DFT results

Fe2MoCrTi4 (space group P4/mmm) | MS-B86bl (remark: doubtful: the cells may be in different spin or electronic states, so their differences needn't come from the stated change) | unit-cell volume (8 atoms) 110.4 Å³
ScGaO3 (space group R32) | DFT-r2SCAN | unit-cell volume (hexagonal axes) 320.0 Å³ | number of formula units Z 6
GaAlSb2 (space group P-4m2) | WC | volume of the unit cell 115.4 Å³ | number of atoms in the cell 4
FeCuHoSrO5 (space group P4mm) | r2SCAN+U | volume of the conventional unit cell (Z = 1) 111.1 Å³ | volume per atom 12.34 Å³
Ga2Mo3N2 (space group P-6m2) | DFT-r2SCAN | cell volume 88.13 Å³ | number of formula units Z 1
SnGe3Si12 (space group R3m) | PET-MAD-S 1.6 (machine-learned potential) | conventional cell volume (hexagonal axes) 1029 Å³ | number of atoms in the cell 48 | volume per atom 21.44 Å³
V2PtGe4 (space group R-3m) | MACE-MPA-0 (machine-learned potential) | unit cell volume (hexagonal axes, Z = 3) 354.4 Å³
Cd3Hg2S3Te2 (space group R3m) | PET-OMat-S (machine-learned potential) | cell volume (hexagonal axes) 909.5 Å³ | number of formula units Z 3
InPbKBr6 (space group P-31c) | r2SCAN+rVV10 | cell volume V 637.7 Å³ | number of atoms in the cell 18
HfAsSe (space group P4/nmm) | r2SCAN+rVV10 | conventional cell volume (6 atoms) 115.7 Å³ | volume per atom 19.29 Å³
InPt4 (space group Imma) | DFT-HSE06 | cell volume V (20 atoms) 323.4 Å³ | volume per atom 16.17 Å³
In3PAsN (space group Pm) | DFT-PBE | unit cell volume 281.6 Å³ | number of atoms in the cell 12 | volume per atom 23.47 Å³
Pb3HgSe3Te (space group R3m) | DFT-PBEsol | volume of the unit cell (hexagonal axes) 732.5 Å³ | number of formula units Z 3 | volume per atom 30.52 Å³
CsCO2N4 (space group P-1) | DFT-r2SCAN | unit cell volume (Z = 2) 245.0 Å³
Mn4InLiO10 (space group Pm) | PBE+U | volume of the unit cell (Z = 1) 199.7 Å³
diamond-structure lead | DFT-PBE | conventional cell volume (8 atoms) 348.6 Å³
Na2H2Cl3F (space group Pm) | DFT-r2SCAN | conventional cell volume (Z = 1) 151.4 Å³
alpha-copper indium diselenide | DFT-PBE | unit-cell volume 406.7 Å³ | number of atoms in the cell 16
GaYN2 (space group R-3m) | r2SCAN0 | volume of the conventional unit cell (hexagonal axes, Z = 3) 141.0 Å³ | volume per atom 11.75 Å³
InGa2Ni6 (space group C2/m) | DFT-PBEsol | unit-cell volume (Z = 2) 218.0 Å³
Mo2C (space group Pnnm) | DFT-r2SCAN | volume of the conventional unit cell 74.34 Å³ | number of formula units Z 2 | volume per atom 12.39 Å³
Al3InP3N (space group Pmm2) | DFT-PBEsol | cell volume 146.2 Å³ | number of atoms in the cell 8
CaRbCsCl2Br2 (space group I4mm) | mBEEF | volume of the unit cell 530.7 Å³ | number of atoms in the cell 14 | volume per atom 37.91 Å³
Ge3O4F4 (space group P21) | r2SCAN+rVV10 | volume of the conventional unit cell (Z = 4) 480.0 Å³ | volume per atom 10.91 Å³